Computed values

hexagonal RbBeAs [P-6m2, no. 187] by r2SCAN meta-GGA -> volume 24.4 Å³/atom
monoclinic CoPdS2 [C2, no. 5] by r2SCAN meta-GGA -> volume 18.1 Å³/atom
orthorhombic Ba5SrTi4O14 [Amm2, no. 38] by r2SCAN meta-GGA -> volume 14.1 Å³/atom
Ba4Pd3Cu [Pmm2] by r2SCAN meta-GGA -> volume 31.1 Å³/atom